r²SCAN run on CdSnF6 (space group R-3) finished: 2p orbital population per F atom (occupied states) = 5.7, fluorine 2p band centre (filled states only, valence band top at zero) = -1.38 eV
r²SCAN run on LaYPd₄In₂ (space group P6̄m2) finished: 4d orbital population per Pd atom (occupied states) = 9.3, occupied Pd 4d band center relative to the Fermi level = -3.17 eV, 5s orbital population per In atom (occupied states) = 1.2, occupied In 5s band center relative to the Fermi level = -5.99 eV, 5p orbital population per In atom (occupied states) = 2.1, occupied In 5p band center relative to the Fermi level = -2.67 eV
r2SCAN+U run on Li₂UBr₆ (space group C2/m) finished: 6d orbital population per U atom (occupied states) = 2.2, 5f orbital population per U atom (occupied states) = 2.8, uranium 5f band centre (filled states only, valence band top at zero) = -0.73 eV, 4p orbital population per Br atom (occupied states) = 5.4, bromine 4p band centre (filled states only, valence band top at zero) = -1.87 eV
r²SCAN run on Sr₂AcRuO₆ (space group P2₁/c) finished: 6d orbital population per Ac atom (occupied states) = 1.2, actinium 6d band centre (filled states only, valence band top at zero) = -2.71 eV, 5f orbital population per Ac atom (occupied states) = 0.5, actinium 5f band centre (filled states only, valence band top at zero) = -2.05 eV, 4d orbital population per Ru atom (occupied states) = 5.5, ruthenium 4d band centre (filled states only, valence band top at zero) = -3.89 eV
r²SCAN run on Ti₂Se₃ (space group R3̄) finished: 3d orbital population per Ti atom (occupied states) = 2.8, occupied Ti 3d band center relative to the Fermi level = -2.73 eV, 4p orbital population per Se atom (occupied states) = 4.6, occupied Se 4p band center relative to the Fermi level = -3.85 eV
r²SCAN run on tetragonal Ruddlesden-Popper Sr₃Hf₂O₇ (space group I4/mmm) finished: 5d orbital population per Hf atom (occupied states) = 1.8, hafnium 5d band centre (filled states only, valence band top at zero) = -2.94 eV, 2p orbital population per O atom (occupied states) = 5.1, oxygen 2p band centre (filled states only, valence band top at zero) = -1.74 eV
r²SCAN run on Ba₂SrAg (space group P4mm) finished: 5p orbital population per Ba atom (occupied states) = 6.0, occupied Ba 5p band center relative to the Fermi level = -14.63 eV, 4d orbital population per Ag atom (occupied states) = 9.9, occupied Ag 4d band center relative to the Fermi level = -4.84 eV
r²SCAN run on Y3Ga2 (space group I4/mcm) finished: 4d orbital population per Y atom (occupied states) = 1.9, occupied Y 4d band center relative to the Fermi level = -1.53 eV, 4s orbital population per Ga atom (occupied states) = 1.2, occupied Ga 4s band center relative to the Fermi level = -6.05 eV, 4p orbital population per Ga atom (occupied states) = 2.5, occupied Ga 4p band center relative to the Fermi level = -1.45 eV
r²SCAN run on Ba₃LaY₂Cu₆O₁₄ (space group Fmm2) finished: 5p orbital population per Ba atom (occupied states) = 5.9, occupied Ba 5p band center relative to the Fermi level = -11.40 eV, 5d orbital population per La atom (occupied states) = 1.2, occupied La 5d band center relative to the Fermi level = -3.36 eV, 4f orbital population per La atom (occupied states) = 0.2, occupied La 4f band center relative to the Fermi level = -2.46 eV
r2SCAN+U run on CsFeAsF₆ (space group C2) finished: 5p orbital population per Cs atom (occupied states) = 6.0, cesium 5p band centre (filled states only, valence band top at zero) = -7.26 eV, 3d orbital population per Fe atom (occupied states) = 6.1, iron 3d band centre (filled states only, valence band top at zero) = -3.08 eV, 4s orbital population per As atom (occupied states) = 1.6, arsenic 4s band centre (filled states only, valence band top at zero) = -8.49 eV
r²SCAN run on Mg₄Ag₁₅Al (space group P4/mmm) finished: 4d orbital population per Ag atom (occupied states) = 9.9, occupied Ag 4d band center relative to the Fermi level = -5.14 eV, 3p orbital population per Al atom (occupied states) = 2.7, occupied Al 3p band center relative to the Fermi level = -3.40 eV
r²SCAN run on PdCu6Zn2 (space group Immm) finished: 4d orbital population per Pd atom (occupied states) = 9.5, occupied Pd 4d band center relative to the Fermi level = -3.17 eV, 3d orbital population per Cu atom (occupied states) = 9.8, occupied Cu 3d band center relative to the Fermi level = -3.07 eV, 3d orbital population per Zn atom (occupied states) = 10, occupied Zn 3d band center relative to the Fermi level = -7.76 eV